First-principles data

Within PW91, Pd (Fm-3m) is found to have a cell volume V of 61.37 Å³, a number of atoms in the cell of 4 and a volume per atom of 15.34 Å³.

Within rev-vdW-DF2, ScTe3 (Cmcm, No. 63) is found to have a volume of the unit cell of 448.3 Å³ and a number of atoms in the cell of 16.

Hg24Zn7TcSe32 (I-42m, No. 121) was studied in r2SCAN+rVV10, where its volume of the conventional unit cell equals 3498 Å³ and its number of atoms in the cell equals 128.

Within HSE06+D3, α-lithium orthoborate is found to have a volume of the conventional unit cell (Z = 4) of 229.6 Å³.

TaWMoN3 (R3, No. 146) was studied in PET-MAD-S 1.6 (machine-learned potential), where its conventional cell volume (hexagonal axes) equals 186.0 Å³ and its number of atoms in the cell equals 18.

Within r²SCAN, LaNiO2 (P4/mmm, No. 123) is found to have a cell volume V of 52.56 Å³ and a number of atoms in the cell of 4.

Within r²SCAN, tungsten digermanide (I4/mmm, No. 139) is found to have a unit-cell volume (Z = 2) of 90.30 Å³ and a volume per atom of 15.05 Å³.

Within r²SCAN, SrNi4SbAs2 (P4/mmm, No. 123) is found to have a unit cell volume of 141.4 Å³ and a number of formula units Z of 1.

Within r²SCAN, Co7Rh (I4/mmm) is found to have a cell volume (Z = 2) of 183.6 Å³.

Zn5S3Se2 (R3m, No. 160) was studied in r²SCAN, where its unit-cell volume (hexagonal axes) equals 624.4 Å³, its number of formula units Z equals 3 and its volume per atom equals 20.81 Å³.

Within r²SCAN, LiB2 (P6/mmm, No. 191) is found to have a cell volume of 26.49 Å³ and a number of formula units Z of 1.

TiWN2 (Imm2) was studied in r²SCAN, where its unit-cell volume (8 atoms) equals 78.79 Å³.

LiO2Cl (Cmcm) was studied in rev-vdW-DF2, where its cell volume equals 222.0 Å³ and its number of formula units Z equals 4.

Within LDA, Ag (Fm-3m) is found to have a conventional cell volume (4 atoms) of 64.81 Å³.

Within MACE-MPA-0 (machine-learned potential), TiTaN (Cmmm) is found to have a unit cell volume of 155.9 Å³ and a number of formula units Z of 4.

Within PBE+D3(BJ), WMoSe3Te (P3m1, No. 156) is found to have a cell volume of 124.3 Å³ and a number of formula units Z of 1.